Computed values

Compound & Symmetry & System & Theory & Result \\
\hline
AlGeTe & R3̄m & - & r²SCAN+rVV10 and r²SCAN & strongest infrared line 266 cm-1; strongest infrared line's intensity 383 km/mol; total infrared intensity 453 km/mol; highest polar longitudinal frequency 405 cm-1 \\
HfTiGa₂ & I4₁md & - & r2SCAN & sizes of spin moments (with spin-orbit coupling, Ti) 0.50 μB \\
C₆H₉Cl₃O & P2₁/c & - & r²SCAN+rVV10 & formation energy -0.27 eV per atom \\
C₆H₂₀CoN₂O₁₂ & P1̄ & - & r²SCAN+U+rVV10 shifted to the HSE06 gap & refractive index at long wavelengths 1.59; electronic permittivity 2.54; refractive index at 589 nm 1.61; birefringence at long wavelengths 0.169; birefringence at 589 nm 0.179; Abbe number 54 \\
C6H8BrN3O2 & P21/c & - & r²SCAN+rVV10 & energy above hull 410 meV/atom; cohesive energy 4.44 eV/atom; density 1.98 g/cm³ \\
K₂USb₂Se₆ & C2/m & - & HSE06 & calculated band gap 1.94 eV \\
GdGaO3 & C2/m & - & PBEsol & magnetic moment 1.40 μB per atom \\
Sr₃Mn₂HfO₉ & P3̄m1 & - & r²SCAN+U & gap slope with pressure 35.7 meV/GPa; calculated gap slope with log volume -6.44 eV; calculated least direct gap slope with log volume -6.82 eV; log moment slope with log volume 0.48; hydrostatic bulk modulus 180 GPa \\
InSbS & C2/m & - & PBEsol+D3(BJ) & electron effective mass 0.17 electron masses \\
TaNbNi₃ & P4mm & - & r2SCAN & lattice constant a 3.152 Å; lattice constant c 13.60 Å; density 11.06 g/cm³; mean distance to the nearest neighbour 2.580 Å \\
BaSn₂O₃ & Cmcm & - & r2SCAN & mean on site force constant (Ba) 74 N/m; mean on site force constant (Sn) 227 N/m; mean on site force constant (O) 143 N/m \\
HfFePdAl & I-4m2 & neutral Pd-on-Hf antisite, 32-atom cell & PBEsol+DMFT & largest lasting moment of a d shell in the paramagnet 1.256 μB; largest instantaneous moment of a d shell 2.014 μB \\